{"formula": "hexagonal Sn2RhZr6", "sg": "P-62m", "xc": "r2SCAN", "Fermi-level DOS including spin-orbit effects [per eV per atom]": 0.92}
{"formula": "FeIr2Zn", "sg": "C2/m", "xc": "r2SCAN", "Fermi-level DOS including spin-orbit effects [per eV per atom]": 0.58, "cohesive energy including spin-orbit coupling [eV atom⁻¹]": 4.87}